Simulation summary

formula  symmetry  system  method  remark  specific surface energy [J m⁻²]
CuLaMnSe3(100) surface  P2_1/m  outermost layer Se, subsurface Mn, Se and La  r2SCAN meta-GGA  -  0.39
C3Nb2Ta(100) surface  P4/nmm  4.7 Å film  PET-OMAD-S (machine-learned potential)  -  3.44
Co2SiP  C2/m  (201) surface, no spin  r2SCAN meta-GGA  -  1.73
Ag2W2O7  P-1  (011) surface, ending in Ag over O  r2SCAN meta-GGA  -  0.48
AsS4Sc5(001) surface  Immm  outermost layer half a layer of ScAs, subsurface ScS  r2SCAN meta-GGA  -  1.01
SnC6P2H18Cl4(110) surface  P2_1/c  -  r²SCAN+rVV10  -  0.16
V-phase Nb4Ni4Si7(211) surface  -  no spin  r2SCAN meta-GGA  -  2.02
Se2SrZn(210) surface  P-4m2  -  r²SCAN+rVV10  perhaps lowered by a distortion  0.30
Al7Ga5O16(0001) surface  R3m  -  r2SCAN meta-GGA  may be polar  0.93
Cu2InS3  Cc  (22-1) surface  r²SCAN+rVV10  -  0.75
A15 SnZr3(110) surface  Pm-3n  outermost layer half a layer of Sn, subsurface Zr  r2SCAN meta-GGA  -  1.68
CaMgTe2(10-17) surface  R-3m  -  r²SCAN+rVV10  -  0.53
AlFe4Zr(111) surface  F-43m  -  r2SCAN meta-GGA  -  2.11
Heusler Co2FeIn(100) surface  -  -  r2SCAN meta-GGA  -  1.36
SrMgAu  Pnma  (001) surface, ending in Sr over Au  r2SCAN meta-GGA  -  0.70
Fe5Ir(001) surface  Cmmm  -  r2SCAN meta-GGA  -  2.55